Calculated properties

PaCe2Ca3P6 (C2/m)
functional: DFT-r2SCAN
magnetisation: 0.039 T
spin polarisation at Fermi level: 100 %

Y3WO7 (Cmcm)
functional: r²SCAN+U
magnetisation: 0.081 T

Cr2P5O15 (P2/c)
functional: r²SCAN+U
magnetisation: 0.30 T

TiNi2Na2S4 (C2/m)
functional: DFT-r2SCAN
magnetisation: 0.13 T
spin polarisation at Fermi level: -53 %

Ir4Fe3 (I4/mmm)
functional: DFT-r2SCAN
magnetisation: 0.35 T
spin polarisation at Fermi level: 8 %

Pa3IBr7 (P3m1)
functional: r²SCAN+rVV10
magnetisation: 0.17 T

SrIrCl6 (C2/m)
functional: r²SCAN+rVV10
magnetisation: 0.059 T
spin polarisation at Fermi level: -100 %

CrMn2CuO6 (P1)
functional: r²SCAN+U
magnetisation: 1.06 T
spin polarisation at Fermi level: 100 %

UCr2Ag2Se6 (C2/m)
functional: DFT-r2SCAN
magnetisation: 0.37 T
spin polarisation at Fermi level: 100 %

PtCo (I4_1/amd)
functional: DFT-r2SCAN
magnetisation: 1.05 T
spin polarisation at Fermi level: -55 %
measured: PtCo (L1_0, P4/mmm): saturation magnetisation 1 T (298 K)

PbRhCeH2 (P6_3/mmc)
functional: DFT-r2SCAN
magnetisation: 0.17 T
spin polarisation at Fermi level: -2 %

V2OF5 (C2)
functional: r²SCAN+U
magnetisation: 0.35 T

CaMg30CoO32 (P4/mmm)
functional: r²SCAN+U
magnetisation: 0.058 T

Fe3Co3Ni2 (Immm)
functional: DFT-r2SCAN
magnetisation: 2.03 T
spin polarisation at Fermi level: -38 %

CoMo4Ta5 (P4/mmm)
functional: DFT-r2SCAN
magnetisation: 0.088 T
spin polarisation at Fermi level: 20 %

PaY2Tl2S6 (C2/m)
functional: r²SCAN+rVV10
magnetisation: 0.037 T

Ta3Se2S4 (P3m1)
functional: r²SCAN+rVV10
magnetisation: 0.13 T
spin polarisation at Fermi level: -41 %

Co3Cr3B8 (Pmm2)
functional: DFT-r2SCAN
magnetisation: 0.039 T
spin polarisation at Fermi level: -12 %

OsNiLa (Imma)
functional: DFT-r2SCAN
magnetisation: 0.022 T
spin polarisation at Fermi level: -13 %

PtPdNi14 (Amm2)
functional: DFT-r2SCAN
magnetisation: 0.72 T
spin polarisation at Fermi level: -67 %

RhSr4H7 (C2/m)
functional: DFT-r2SCAN
magnetisation: 0.045 T
spin polarisation at Fermi level: 18 %

Ca2MgFeC4O12 (P-1)
functional: r²SCAN+U
magnetisation: 0.22 T

ZrFe4In (F-43m)
functional: DFT-r2SCAN
magnetisation: 1.15 T
spin polarisation at Fermi level: -61 %